Q: What does HSE06 give for KAu2PSe4 in I222?
A: The calculated electronic band gap is 2.13 eV.

Q: What does r2SCAN with spin–orbit coupling give for electrons in Y2AlF9 in P-3m1?
A: The peak relaxation-time-normalized power factor at 300 K is 3.3 ×10¹⁰ W/(m K² s), the peak relaxation-time-normalized power factor at 600 K is 9.7 ×10¹⁰ W/(m K² s) and the peak relaxation-time-normalized power factor at 900 K is 17 ×10¹⁰ W/(m K² s).

Task: estimate the r2SCAN+U+rVV10 result for CsAg4Mn3Cl12 in R32.
Answer: saturation magnetic polarisation J_s 0.31 T and spin polarization at E_F 100 %

Task: estimate the r2SCAN result for Zr4Al2CN in P-3m1.
Answer: ε_1 at 633 nm 4.3 and ε″(633 nm) 17

Task: estimate the r2SCAN+rVV10 result for Y6SbAs3Se2 in C2/m.
Answer: optical absorption per unit volume of a small spherical particle in water between 400 and 700 nm 9.8 μm²/μm³ and optical absorption per unit volume of a small spherical particle in water between 700 and 1350 nm 16 μm²/μm³

Task: estimate the HSE06+BSE result for BeLi2F4 in I-42m.
Answer: binding energy E_b of the lowest-energy direct exciton 2.029 eV, energy of the first bright exciton 8.369 eV and RI at 589 nm (incl. excitons) 1.419
In the lab, BeLi2F4 (rhombohedral, R-3) shows a refractive index of 1.3.

Task: estimate the r2SCAN result for TaWPd6 in Pmm2.
Answer: ⟨ε_2^inter⟩ (800–2500 nm) 30

Q: What does r2SCAN give for CaCo2RhSi2 in Imma?
A: The cell volume per atom is 14.2 Å³/atom.